Simulation summary

MoSi2-type Zr2Pd was studied in PET-OMAD-S (machine-learned potential), where its unit cell volume equals 116.4 Å³ and its number of atoms in the cell equals 6.
Within r²SCAN, GaPuO4(OH)2 (P-1, triclinic) is found to have a unit cell volume (Z = 1) of 104.8 Å³.
Zr2MnRh (P4/mmm, tetragonal) was studied in AM05, where its unit cell volume (Z = 1) equals 65.16 Å³.
ordered Hf0.5Zr0.5Ni2Cu3 (Immm, orthorhombic) was studied in PBEsol, where its unit cell volume equals 308.4 Å³ and its number of atoms in the cell equals 24.
HfCuGaGe (P4/nmm) was studied in r²SCAN, where its unit cell volume equals 129.1 Å³, its number of formula units Z equals 2 and its volume per atom equals 16.14 Å³.
Within CHGNet 0.3.0 (machine-learned potential), half-Heusler NiMnSb (F-43m, cubic) is found to have a unit cell volume of 207.7 Å³ and a number of formula units Z of 4.
Sn5S2SeTe2 (I4mm, tetragonal) was studied in PET-MAD-S 1.6 (machine-learned potential), where its unit cell volume equals 585.6 Å³ and its number of formula units Z equals 2.
InGaF4 (Pnma) was studied in r²SCAN, where its unit cell volume equals 720.0 Å³, its number of formula units Z equals 8 and its volume per atom equals 15.00 Å³.
MgAgAl (Cmcm, orthorhombic) was studied in r²SCAN, where its unit cell volume (12 atoms) equals 221.9 Å³.
B6P (boron subphosphide) (R-3m, rhombohedral) was studied in r2SCAN+rVV10, where its unit cell volume (hexagonal axes) equals 365.4 Å³ and its number of atoms in the cell equals 42.
Cu2HgSe2 (P2_1/c, monoclinic) was studied in r2SCAN+rVV10, where its unit cell volume (Z = 2) equals 207.6 Å³.
ZnAuGaS3 (Cm) was studied in r2SCAN+rVV10, where its unit cell volume equals 244.0 Å³ and its number of formula units Z equals 2.